{"formula": "C₉H₆N₂O", "sg": "P1̄", "xc": "hybrid DFT (HSE06)", "calculated smallest valence-to-conduction band separation at the same k-point [eV]": 4.30, "calculated energy gap including spin-orbit interaction [eV]": 4.26}